| Compound | Space group | System | Method | Remark | Result |
|---|---|---|---|---|---|
| Ba2NH | R-3m | - | r²SCAN | - | Ba-projected ⟨ωph⟩ 84 cm-1; N-projected ⟨ωph⟩ 235 cm-1; H-projected ⟨ωph⟩ 561 cm-1 |
| SrAu2Zn3 | C2/m | - | r²SCAN | - | L* (CIELAB colour) 87; CIELAB a* 1; b* -1; CIELAB chroma 1 |
| ordered Hg0.4Mg0.6S0.8Se0.2 | R3m | - | HSE | - | computed E_gap 1.51 eV |
| Sr3Ir4In4 | I-43m | (110) surface, ending in half a plane of Sr over In | r²SCAN | - | γ_surf 1.08 J/m^2 |
| Rb2K2OI2 | I4/mmm | substitutional fluorine on the oxygen site, in the growth that favours it most | r²SCAN+rVV10 with HSE06 band edges | further charges may be stable | formation energy in the +1 charge state with the Fermi level at the valence band maximum -1.60 eV; formation energy in the 0 charge state with the Fermi level at the valence band maximum 0.70 eV |
| CsAg4Cl7 | Immm | - | r²SCAN+rVV10 | - | ΔHf -0.96 eV atom⁻¹ |
| VCuSe2 | P6_3mc | - | GGA-PBEsol | - | VRH shear modulus G 49.94 GPa; aggregate Young's modulus Y (VRH) 129.5 GPa; elastic constant C11 150.2 GPa; elastic constant C12 52.60 GPa; elastic constant C13 88.16 GPa; elastic constant C33 246.8 GPa |
| La2Rh4NiPdB2 | I4/mmm | -3% uniaxial strain along [001] | GGA-PBEsol | - | lowest ω_opt(Γ) (< 0 if imaginary) 40.50 cm-1 |